Calculated properties

amorphous Si-La-O (cation ratio Si:La = 66:34) by a learned potential → mass density (ρ) 3.724 g/cm3, atomic density (N) 66.768 atoms/nm³, average cation coordination number 5.030
SeTeZn2 (P3m1, trigonal) by r2SCAN meta-GGA → calculated density 5.467 g/cm3, average nearest-neighbour interatomic distance 2.512 Å, lattice parameter a 4.160 Å, c 27.35 Å, mean distance between the zinc site and the 4 closest atoms 2.555 Å
Fe4Ge2Y (Pnnm, orthorhombic) by r2SCAN meta-GGA → calculated density 7.20 g/cm3, energy relative to the most stable decomposition products 42 meV atom⁻¹, E_coh 4.66 eV/atom, density of states at the Fermi level 0.47 per eV per atom
Al2GeTe (I-42d, tetragonal) by r2SCAN+rVV10 → calculated density 3.98 g/cm3, energy relative to the most stable decomposition products -1 meV atom⁻¹, E_coh 3.76 eV/atom
fluorite-type H2Ti by r2SCAN meta-GGA → calculated density 3.88 g/cm3, energy relative to the most stable decomposition products -60 meV atom⁻¹, E_coh 3.66 eV/atom, density of states at the Fermi level 0.50 per eV per atom; vs lab value: density 3.752 g/cm³ (fcc); H2Ti (phase not stated): cohesive energy 3.59 eV per atom
O7TiY2 (P-1, triclinic) by r2SCAN+rVV10 → calculated density 4.08 g/cm3, energy relative to the most stable decomposition products 27 meV atom⁻¹, E_coh 6.38 eV/atom
Pd2RuSnTe6 (P2/m, monoclinic) by r2SCAN+rVV10 → calculated density 7.98 g/cm3, energy relative to the most stable decomposition products 43 meV atom⁻¹, E_coh 3.74 eV/atom, density of states at the Fermi level 0.31 per eV per atom
amorphous Si4N2O5 by r2SCAN+rVV10 (remark: a learned potential made the glass) → ρ 2.50 g/cm3
AuNbSe4 (P21/c, monoclinic) by r2SCAN+rVV10 → calculated density 7.47 g/cm3, energy relative to the most stable decomposition products 21 meV atom⁻¹, E_coh 4.11 eV/atom, density of states at the Fermi level 0.25 per eV per atom
Ca3N2 (P-3m1, trigonal) by DFT (PBEsol) → calculated density 2.921 g/cm3, average nearest-neighbour interatomic distance 2.396 Å, lattice parameter a 3.835 Å, c 6.618 Å, mean distance between the nitrogen site and the 8 closest atoms 2.710 Å; vs lab value: Ca3N2 (hexagonal): density 2.63 g/cm³ (290 K)
GeSi (P63mc, hexagonal) by r2SCAN meta-GGA → calculated density 3.927 g/cm3, average nearest-neighbour interatomic distance 2.397 Å, lattice parameter a 3.913 Å, c 12.85 Å, mean distance between the silicon site and the 4 closest atoms 2.400 Å
CrW3Sb8 (P422) by r2SCAN meta-GGA (remark: not the ground state) → calculated density 10.31 g/cm3, average nearest-neighbour interatomic distance 2.876 Å, lattice parameter a 6.628 Å, c 5.782 Å, average bond length from Cr to its 10 closest atoms 2.910 Å, average bond length from W to its 10 closest atoms 2.887 Å
La2O5Pt (C2/m, monoclinic) by r2SCAN+rVV10 → calculated density 7.50 g/cm3, energy relative to the most stable decomposition products 5 meV atom⁻¹, E_coh 6.27 eV/atom
iron-tantalum-boron glass (75 at.% Fe, 8 at.% Ta and 17 at.% B) by r2SCAN meta-GGA (remark: a learned potential made the glass) → mass density (ρ) 8.594 g/cm3, mean coordination 12.21, average bond length 2.518 Å, per-atom formation energy 0.043 eV/atom
amorphous arsenic-tellurium-selenium-sulfur (27 at.% As, 29 at.% Te, 17 at.% Se and 27 at.% S) by r2SCAN+rVV10 (remark: a learned potential made the glass) → mass density (ρ) 4.40 g/cm3
Ag2HgS4Sn (I-42m, tetragonal) by r2SCAN+rVV10 → calculated density 5.66 g/cm3, energy relative to the most stable decomposition products 21 meV atom⁻¹, E_coh 3.15 eV/atom; vs lab value: Ag2HgS4Sn (orthorhombic): density 5.774 g/cm³ (calculated from lattice parameters, X-ray)